compound, symmetry, theory, remark, result
amorphous Al70Hf30 oxynitride with 39% N, -, r2SCAN meta-GGA, a learned potential made the glass, static dielectric constant 12.385
cubic Hf1 Nb2 O7, Pa-3, HSE06 hybrid DFT, -, "highest vibration at Γ, without the longitudinal shift, in HSE06 1016 cm⁻¹; strength of the strongest infrared line in HSE06 9511 km/mol per formula unit; strength per volume of all the infrared lines in HSE06 77.90 km/mol per Å³; share of the strongest infrared line in the strength of all, in HSE06 63 %; frequency of the strongest infrared line in HSE06 738 cm⁻¹"